Simulation summary

r2SCAN+rVV10 run on Pt2TeS6 (P-31m) finished: tellurium electric field gradient (Vzz) = 11.9 ×10²¹ V/m², tellurium electric field gradient (EFG) asymmetry parameter = 0.00, sulfur electric field gradient (Vzz) = 5.29 ×10²¹ V/m², sulfur electric field gradient (EFG) asymmetry parameter = 0.69, modulus of the sulfur nuclear quadrupole coupling e²Qq/h = 8.88 MHz, highest NQR transition frequency for S = 4.78 MHz
r2SCAN run on Y3Mg3Rh2Au (P-62m) finished: rhodium electric field gradient (Vzz) = 6.44 ×10²¹ V/m², rhodium electric field gradient (EFG) asymmetry parameter = 0.00
r2SCAN run on Cu3Au8In2 (Cmmm) finished: indium electric field gradient (Vzz) = -11.9 ×10²¹ V/m², indium electric field gradient (EFG) asymmetry parameter = 0.05, modulus of the indium nuclear quadrupole coupling e²Qq/h = 222 MHz, highest NQR transition frequency for In = 37.0 MHz
r2SCAN+rVV10 run on BaCeCuTe3 (Cmcm) finished: barium electric field gradient (Vzz) = -3.38 ×10²¹ V/m², barium electric field gradient (EFG) asymmetry parameter = 0.60, modulus of the barium nuclear quadrupole coupling e²Qq/h = 19.3 MHz, highest NQR transition frequency for Ba = 10.2 MHz, copper electric field gradient (Vzz) = -1.01 ×10²¹ V/m², copper electric field gradient (EFG) asymmetry parameter = 0.17
r2SCAN+U run on YMnO4 (I41/amd) finished: oxygen electric field gradient (Vzz) = 8.01 ×10²¹ V/m², oxygen electric field gradient (EFG) asymmetry parameter = 0.12, modulus of the oxygen nuclear quadrupole coupling e²Qq/h = 4.96 MHz, highest NQR transition frequency for O = 1.48 MHz
r2SCAN+rVV10 run on TcCl3 (C2/m) finished: technetium electric field gradient (Vzz) = -8.13 ×10²¹ V/m², technetium electric field gradient (EFG) asymmetry parameter = 0.29, modulus of the technetium nuclear quadrupole coupling e²Qq/h = 25.3 MHz, highest NQR transition frequency for Tc = 4.19 MHz
r2SCAN run on La6Ga11NbO28 (C2) finished: niobium electric field gradient (Vzz) = -5.20 ×10²¹ V/m², niobium electric field gradient (EFG) asymmetry parameter = 0.17, modulus of the niobium nuclear quadrupole coupling e²Qq/h = 40.2 MHz, highest NQR transition frequency for Nb = 6.69 MHz
r2SCAN+U run on CsLiCeBr5 (C2/c) finished: cesium electric field gradient (Vzz) = 7.02 ×10²¹ V/m², cesium electric field gradient (EFG) asymmetry parameter = 0.10, modulus of the cesium nuclear quadrupole coupling e²Qq/h = 0.583 MHz, highest NQR transition frequency for Cs = 0.125 MHz, lithium electric field gradient (Vzz) = -0.024 ×10²¹ V/m², lithium electric field gradient (EFG) asymmetry parameter = 0.67
r2SCAN run on Mg8NiPt2 (Immm) finished: nickel electric field gradient (Vzz) = 1.38 ×10²¹ V/m², nickel electric field gradient (EFG) asymmetry parameter = 0.34, modulus of the nickel nuclear quadrupole coupling e²Qq/h = 5.40 MHz, highest NQR transition frequency for Ni = 2.75 MHz
r2SCAN run on Ca4Ag2N (I41/amd) finished: silver electric field gradient (Vzz) = 2.65 ×10²¹ V/m², silver electric field gradient (EFG) asymmetry parameter = 0.70, nitrogen electric field gradient (Vzz) = -0.04 ×10²¹ V/m², nitrogen electric field gradient (EFG) asymmetry parameter = 0.00, modulus of the nitrogen nuclear quadrupole coupling e²Qq/h = 0.021 MHz, highest NQR transition frequency for N = 0.016 MHz
r2SCAN run on Ca2Y3S6 (C2/m) finished: calcium electric field gradient (Vzz) = -0.34 ×10²¹ V/m², calcium electric field gradient (EFG) asymmetry parameter = 0.18, modulus of the calcium nuclear quadrupole coupling e²Qq/h = 0.335 MHz, highest NQR transition frequency for Ca = 0.072 MHz
r2SCAN+rVV10 run on ordered SnSe0.75S0.25 (Pm) finished: sulfur electric field gradient (Vzz) = -4.69 ×10²¹ V/m², sulfur electric field gradient (EFG) asymmetry parameter = 0.25, modulus of the sulfur nuclear quadrupole coupling e²Qq/h = 7.87 MHz, highest NQR transition frequency for S = 3.97 MHz
r2SCAN run on Eu2Hf2O7 (Fd-3m) finished: hafnium electric field gradient (Vzz) = 34.6 ×10²¹ V/m², hafnium electric field gradient (EFG) asymmetry parameter = 0.00, modulus of the hafnium nuclear quadrupole coupling e²Qq/h = 2820 MHz, highest NQR transition frequency for Hf = 604 MHz
r2SCAN run on Ba3ZnSb2O9 (P-3m1) finished: zinc electric field gradient (Vzz) = -0.68 ×10²¹ V/m², zinc electric field gradient (EFG) asymmetry parameter = 0.00, modulus of the zinc nuclear quadrupole coupling e²Qq/h = 2.00 MHz, highest NQR transition frequency for Zn = 0.601 MHz, antimony electric field gradient (Vzz) = 5.15 ×10²¹ V/m², antimony electric field gradient (EFG) asymmetry parameter = 0.00
r2SCAN+U+rVV10 run on CsTlCoCl4 (P21/m) finished: cesium electric field gradient (Vzz) = 2.88 ×10²¹ V/m², cesium electric field gradient (EFG) asymmetry parameter = 0.34, modulus of the cesium nuclear quadrupole coupling e²Qq/h = 0.239 MHz, highest NQR transition frequency for Cs = 0.051 MHz, thallium electric field gradient (Vzz) = 7.93 ×10²¹ V/m², thallium electric field gradient (EFG) asymmetry parameter = 0.57
r2SCAN+U run on YNiPuO6 (P-31c) finished: oxygen electric field gradient (Vzz) = 4.42 ×10²¹ V/m², oxygen electric field gradient (EFG) asymmetry parameter = 0.99, modulus of the oxygen nuclear quadrupole coupling e²Qq/h = 2.73 MHz, highest NQR transition frequency for O = 0.725 MHz
r2SCAN run on TlIrF6 (R-3) finished: thallium electric field gradient (Vzz) = 2.71 ×10²¹ V/m², thallium electric field gradient (EFG) asymmetry parameter = 0.98, fluorine electric field gradient (Vzz) = 17.8 ×10²¹ V/m², fluorine electric field gradient (EFG) asymmetry parameter = 0.48
r2SCAN run on HfTaFe2 (P4/mmm) finished: hafnium electric field gradient (Vzz) = 9.94 ×10²¹ V/m², hafnium electric field gradient (EFG) asymmetry parameter = 0.00, modulus of the hafnium nuclear quadrupole coupling e²Qq/h = 810 MHz, highest NQR transition frequency for Hf = 174 MHz, tantalum electric field gradient (Vzz) = -1.02 ×10²¹ V/m², tantalum electric field gradient (EFG) asymmetry parameter = 0.00
r2SCAN run on HfZr2P2 (P4/mbm) finished: hafnium electric field gradient (Vzz) = -16.6 ×10²¹ V/m², hafnium electric field gradient (EFG) asymmetry parameter = 0.00, modulus of the hafnium nuclear quadrupole coupling e²Qq/h = 1350 MHz, highest NQR transition frequency for Hf = 289 MHz, zirconium electric field gradient (Vzz) = 3.93 ×10²¹ V/m², zirconium electric field gradient (EFG) asymmetry parameter = 0.19
r2SCAN run on Zr6MoIn (R-3) finished: zirconium electric field gradient (Vzz) = 9.58 ×10²¹ V/m², zirconium electric field gradient (EFG) asymmetry parameter = 0.71, modulus of the zirconium nuclear quadrupole coupling e²Qq/h = 40.8 MHz, highest NQR transition frequency for Zr = 11.3 MHz, molybdenum electric field gradient (Vzz) = 3.48 ×10²¹ V/m², molybdenum electric field gradient (EFG) asymmetry parameter = 0.00
r2SCAN run on MgVPd4 (P4/mmm) finished: magnesium electric field gradient (Vzz) = -0.70 ×10²¹ V/m², magnesium electric field gradient (EFG) asymmetry parameter = 0.01, modulus of the magnesium nuclear quadrupole coupling e²Qq/h = 3.37 MHz, highest NQR transition frequency for Mg = 1.01 MHz, vanadium electric field gradient (Vzz) = 2.82 ×10²¹ V/m², vanadium electric field gradient (EFG) asymmetry parameter = 0.55
r2SCAN+rVV10 run on K2HgIn2I6 (P-1) finished: potassium electric field gradient (Vzz) = 0.96 ×10²¹ V/m², potassium electric field gradient (EFG) asymmetry parameter = 0.34, modulus of the potassium nuclear quadrupole coupling e²Qq/h = 1.40 MHz, highest NQR transition frequency for K = 0.713 MHz, indium electric field gradient (Vzz) = -16.0 ×10²¹ V/m², indium electric field gradient (EFG) asymmetry parameter = 0.20
r2SCAN run on Ba5Pd2Sb (I4/mcm) finished: palladium electric field gradient (Vzz) = -6.29 ×10²¹ V/m², palladium electric field gradient (EFG) asymmetry parameter = 0.17, modulus of the palladium nuclear quadrupole coupling e²Qq/h = 100 MHz, highest NQR transition frequency for Pd = 30.0 MHz, antimony electric field gradient (Vzz) = 1.35 ×10²¹ V/m², antimony electric field gradient (EFG) asymmetry parameter = 0.00
r2SCAN run on V3Mo3Ge2 (R32) finished: vanadium electric field gradient (Vzz) = -0.76 ×10²¹ V/m², vanadium electric field gradient (EFG) asymmetry parameter = 0.71, modulus of the vanadium nuclear quadrupole coupling e²Qq/h = 0.957 MHz, highest NQR transition frequency for V = 0.194 MHz, molybdenum electric field gradient (Vzz) = 7.54 ×10²¹ V/m², molybdenum electric field gradient (EFG) asymmetry parameter = 0.05
r2SCAN+rVV10 run on CrPSe3S (C2/m) finished: sulfur electric field gradient (Vzz) = 15.3 ×10²¹ V/m², sulfur electric field gradient (EFG) asymmetry parameter = 0.16, modulus of the sulfur nuclear quadrupole coupling e²Qq/h = 25.6 MHz, highest NQR transition frequency for S = 12.9 MHz
r2SCAN+rVV10 run on TlMnNpSe3 (P21/m) finished: thallium electric field gradient (Vzz) = 4.33 ×10²¹ V/m², thallium electric field gradient (EFG) asymmetry parameter = 0.65, manganese electric field gradient (Vzz) = 2.09 ×10²¹ V/m², manganese electric field gradient (EFG) asymmetry parameter = 0.81, modulus of the manganese nuclear quadrupole coupling e²Qq/h = 16.6 MHz, highest NQR transition frequency for Mn = 4.54 MHz
r2SCAN+rVV10 run on Cs2PdBr2F4 (I4/mmm) finished: cesium electric field gradient (Vzz) = 8.12 ×10²¹ V/m², cesium electric field gradient (EFG) asymmetry parameter = 0.00, modulus of the cesium nuclear quadrupole coupling e²Qq/h = 0.673 MHz, highest NQR transition frequency for Cs = 0.144 MHz, bromine electric field gradient (Vzz) = 59.1 ×10²¹ V/m², bromine electric field gradient (EFG) asymmetry parameter = 0.00
r2SCAN+U run on Be3Mn4Ge3O12Se (P-43n) finished: beryllium electric field gradient (Vzz) = 0.028 ×10²¹ V/m², beryllium electric field gradient (EFG) asymmetry parameter = 0.00, modulus of the beryllium nuclear quadrupole coupling e²Qq/h = 0.036 MHz, highest NQR transition frequency for Be = 0.018 MHz, manganese electric field gradient (Vzz) = -0.46 ×10²¹ V/m², manganese electric field gradient (EFG) asymmetry parameter = 0.00
r2SCAN+rVV10 run on PbTcO4I (C2/m) finished: lead electric field gradient (Vzz) = 20.4 ×10²¹ V/m², lead electric field gradient (EFG) asymmetry parameter = 0.82, technetium electric field gradient (Vzz) = 1.57 ×10²¹ V/m², technetium electric field gradient (EFG) asymmetry parameter = 0.58, modulus of the technetium nuclear quadrupole coupling e²Qq/h = 4.91 MHz, highest NQR transition frequency for Tc = 0.795 MHz
r2SCAN run on ZrNiSi2 (Cmcm) finished: zirconium electric field gradient (Vzz) = 4.84 ×10²¹ V/m², zirconium electric field gradient (EFG) asymmetry parameter = 0.26, modulus of the zirconium nuclear quadrupole coupling e²Qq/h = 20.6 MHz, highest NQR transition frequency for Zr = 6.09 MHz, nickel electric field gradient (Vzz) = 0.86 ×10²¹ V/m², nickel electric field gradient (EFG) asymmetry parameter = 0.86
r2SCAN run on Nb5Ga2Ge (I4/mcm) finished: gallium electric field gradient (Vzz) = 4.59 ×10²¹ V/m², gallium electric field gradient (EFG) asymmetry parameter = 0.03, modulus of the gallium nuclear quadrupole coupling e²Qq/h = 19.0 MHz, highest NQR transition frequency for Ga = 9.49 MHz, germanium electric field gradient (Vzz) = 10.3 ×10²¹ V/m², germanium electric field gradient (EFG) asymmetry parameter = 0.00
r2SCAN+rVV10 run on Sr3Th2PuAs6 (C2/m) finished: thorium electric field gradient (Vzz) = 7.57 ×10²¹ V/m², thorium electric field gradient (EFG) asymmetry parameter = 0.10, modulus of the thorium nuclear quadrupole coupling e²Qq/h = 569 MHz, highest NQR transition frequency for Th = 171 MHz